formula	symmetry	functional	remark	result
InNpSnCl6	P-31c	HSE06	-	computed Eg^dir 3.46 eV
C9H13Cl2CuN3	P-1	HSE06	-	computed Eg^dir 3.28 eV
SrZrN2	R-3m	HSE06	-	computed Eg^dir 1.72 eV; computed Eg^SOC 1.13 eV; D_calc 5.95 g/cm³; ΔE vs. competing phases 11 meV/atom
LaSe2F	Pm	HSE06	-	computed Eg^dir 1.34 eV; computed Eg^SOC 1.33 eV
Yb3B5O12	Pmna	HSE06	-	computed Eg^dir 4.41 eV
Tm2GeAt2	P-3m1	HSE06	4f levels left out	computed Eg^dir 1.09 eV
BiCuOSe	P4/nmm	revPBE	-	computed Eg^dir 0.27 eV
Pm3DyO6	R-3	HSE06	4f levels left out	computed Eg^dir 5.47 eV